At the HSE06 (on a learned potential's structures, which DFT didn't relax again where its forces were small, with any size correction from that potential's own relaxations, and in HSE06's lattice) level, β-NiC2O4 shows a migration barrier for interstitial Cu along the easiest path, by HSE06 of 0.77 eV.
According to a search for hops corrected in HSE06 (with a learned potential, which alone relaxed some or all structures), 9R-SiC in R3m (ion: Cu, by: interstitial, directions: 1) has a migration barrier for interstitial Cu along the easiest path, by HSE06 of 1.65 eV.